Calculated properties

Within rVV10, LuHBr2 (P63/mmc) is found to have a unit-cell volume of 170.8 Å³ and a number of atoms in the cell of 8.
Within r2SCAN+SOC, Al3 Ta1 (Pm$\bar{3}$m) is found to have a volume of the unit cell of 62.50 Å³ and a number of formula units Z of 1.
In2 Mg1 N22 P12 (C2/m) was studied in HSE06 hybrid DFT, where its cell volume (74 atoms) equals 879.1 Å³.
Within OFR2, TaNbCuNi (P4mm) is found to have a unit cell volume (4 atoms) of 57.87 Å³ and a volume per atom of 14.47 Å³.
C1 Co2 Fe1 (P$\bar{3}$m1) was studied in r2SCAN meta-GGA, where its conventional cell volume (Z = 2) equals 79.20 Å³ and its volume per atom equals 9.900 Å³.
Within PET-MAD-S 1.6 (machine-learned potential), Fr1 Lu1 S2 (P6$_{3}$/mmc) is found to have a unit cell volume of 229.5 Å³ and a number of formula units Z of 2.
Ta2MoN5 (C2) was studied in r2SCAN meta-GGA, where its unit cell volume equals 383.0 Å³ and its number of atoms in the cell equals 32.
Within GGA-PBEsol, betaII-Li$_{3}$VO$_{4}$ is found to have a unit cell volume of 168.0 Å³ and a number of formula units Z of 2.